At the PBE+D3 level, K<sub>2</sub>HgC<sub>4</sub>N<sub>4</sub> [Fd-3m, No. 227] shows an elastic constant C<sub>33</sub> of 21.1 GPa, an elastic constant C<sub>44</sub> of 1.9 GPa and an elastic constant C<sub>66</sub> of 1.9 GPa.